| formula | symmetry | theory | result |
|---|---|---|---|
| ZnGeF6 | R3 | HSE06 | cell volume V (hexagonal axes) 569.8 Å³; number of atoms in the cell 48 |
| CdHgSSe | No. 156 | PBEsol | conventional cell volume 107.5 Å³; number of atoms in the cell 4 |
| Fe-Al compound Fe7Al3 | No. 166 | r2SCAN | unit-cell volume (hexagonal axes, 30 atoms) 366.0 Å³; volume per atom 12.20 Å³ |
| Bi4Te5 (bismuth telluride) | No. 11 | r2SCAN+rVV10 | volume of the conventional unit cell 629.5 Å³; number of atoms in the cell 18 |
| Y3Si5 (yttrium silicide) | No. 43 | r2SCAN | cell volume V (64 atoms) 1291 Å³ |
| Ti2HgBr4 (titanium mercury bromide) | No. 12 | r2SCAN+rVV10 | cell volume (14 atoms) 386.4 Å³ |
| cobalt distannide | No. 140 | r2SCAN | volume of the conventional unit cell (Z = 4) 216.6 Å³ |
| chalcopyrite AgAlSe2 | I-42d | r2SCAN | volume of the unit cell 393.9 Å³; number of atoms in the cell 16 |
| Ge3SbO4F3 | No. 1 | SevenNet-l3i5+D3(BJ) (machine-learned potential) | unit cell volume 180.5 Å³; number of formula units Z 1; volume per atom 16.41 Å³ |
| Hf3Co2Zn3 | P-62m | MACE-MPA-0 (machine-learned potential) | unit cell volume 130.5 Å³; number of formula units Z 1; volume per atom 16.31 Å³ |
| Pt-Ir-Al compound Pt3Ir2Al | No. 65 | N12 | unit-cell volume (Z = 4) 348.7 Å³; volume per atom 14.53 Å³ |
| Ru | Cmcm | SevenNet-0 (machine-learned potential) | unit cell volume (4 atoms) 55.80 Å³ |